DFT results

Compound & Space group & Method & TDDFT principal electron energy-loss peak position [eV] \\
\hline
Mo$_{2}$IrB$_{6}$ & Cmcm, No. 63 & time-dependent r2SCAN & 26.0 \\